DFT results

tetragonal CsRb₂ReO₄ (space group I4̄, tetragonal) / r2SCAN / volume of the unit cell (Z = 2): 353.4 Å³
cubic VMn₂ (space group Fd3̄m, cubic) / WC / volume of the unit cell: 277.1 Å³ / number of atoms in the cell: 24 / volume per atom: 11.55 Å³
LiAg3Cl4 (space group I-42m) / HSE06 / volume of the unit cell (Z = 2): 411.4 Å³
triclinic Li₂Mn₃Si₂O₈ (space group P1, triclinic) / r²SCAN+U / volume of the unit cell: 557.6 Å³ / number of formula units Z: 3
CdAlPS (space group R3m) / LDA / volume of the unit cell (hexagonal axes, 12 atoms): 258.7 Å³ / volume per atom: 21.56 Å³
orthorhombic Ca₂Gd₂O₅ (space group Pbam, orthorhombic) / r2SCAN / volume of the unit cell (36 atoms): 527.0 Å³
ScHf3 (space group Pmm2) / r2SCAN / volume of the unit cell: 90.68 Å³ / number of formula units Z: 1 / volume per atom: 22.67 Å³
rhombohedral Cs₆SBr₄ (space group R3̄c, rhombohedral) / r²SCAN+rVV10 / volume of the unit cell (hexagonal axes, 66 atoms): 2944 Å³ / volume per atom: 44.60 Å³
orthorhombic Al₂GaP₃ (space group Imm2, orthorhombic) / PBE / volume of the unit cell: 252.7 Å³ / number of formula units Z: 2
BaSrSbI (space group R3m) / HSE06 / volume of the unit cell (hexagonal axes, Z = 3): 520.5 Å³ / volume per atom: 43.37 Å³
AlB2-type scandium diboride / LDA / volume of the unit cell (Z = 1): 28.64 Å³
Pt2Ge (space group P63/mmc) / PBE / volume of the unit cell (6 atoms): 96.08 Å³